{"compound": "Sc2Ba2O5", "space_group": "P4/mmm, tetragonal", "method": "mBEEF", "m_e* [m0]": 0.76}
{"compound": "SrS2", "space_group": "Immm, orthorhombic", "method": "r2SCAN+rVV10", "m_e* [m0]": 0.37}
{"compound": "Sr2NBr", "space_group": "P6_3/mmc, hexagonal", "method": "r2SCAN+rVV10", "m_e* [m0]": 0.67}
{"compound": "Ag2MgTe2", "space_group": "P-3m1, trigonal", "method": "LDA", "m_e* [m0]": 0.18}